First-principles data

We ran r2SCAN+rVV10 on NbTeI (R3m) and found that its cell volume V (hexagonal axes, 9 atoms) is 250.5 Å³ and its volume per atom is 27.83 Å³.
We ran HSE06 on tetragonal IrLiRb2Cl6 (I4/m) and found that its unit cell volume is 495.6 Å³ and its number of formula units Z is 2.
When cubic GaCu2Mn (Fm-3m) is calculated with SevenNet-l3i5 (machine-learned potential), the cell volume (Z = 4) is 209.7 Å³ and the volume per atom is 13.11 Å³.
We ran r2SCAN on cubic Zn16Ni7Sc6 (Fm-3m) and found that its cell volume (116 atoms) is 1685 Å³.
When tetragonal Na5At4Cl (I4/mmm) is calculated with r2SCAN+rVV10, the unit cell volume is 667.0 Å³, the number of formula units Z is 2 and the volume per atom is 33.35 Å³.
When hexagonal Al3Au2Sr (P6/mmm) is calculated with HSE12, the unit-cell volume (6 atoms) is 119.6 Å³.
We ran r2SCAN on Sr2NiIr2 (Immm) and found that its volume of the conventional unit cell (10 atoms) is 217.9 Å³.
When BaMgTe2 (I-42d) is calculated with HSE06+D3, the conventional cell volume is 548.8 Å³ and the number of formula units Z is 4.
We ran vdW-DF3-opt2 on rhombohedral Ag3Li3H2 (R-3m) and found that its unit-cell volume (hexagonal axes, 24 atoms) is 296.9 Å³.
We ran r2SCAN on orthorhombic Cu2Ni (Immm) and found that its cell volume V is 66.18 Å³ and its number of formula units Z is 2.
When L21 AlCo2Zr is calculated with r2SCAN, the volume of the unit cell (Z = 4) is 220.9 Å³.
When trigonal Zn2KRbSb2 (P-3m1) is calculated with r2SCAN+rVV10, the cell volume is 189.9 Å³, the number of formula units Z is 1 and the volume per atom is 31.65 Å³.
When tetragonal AlWMoTi3 (I4/mmm) is calculated with r2SCAN, the volume of the unit cell is 385.1 Å³ and the number of atoms in the cell is 24.
We ran r2SCAN on Mg3S2Se (Cc) and found that its unit cell volume is 569.2 Å³, its number of formula units Z is 4 and its volume per atom is 23.72 Å³.
When tetragonal Ca2Cs3Br7 (I4/mmm) is calculated with r2SCAN+rVV10, the unit cell volume is 923.0 Å³ and the number of atoms in the cell is 24.
When BaSrO2 (R-3m) is calculated with HSE06, the volume of the unit cell (hexagonal axes, 12 atoms) is 229.0 Å³.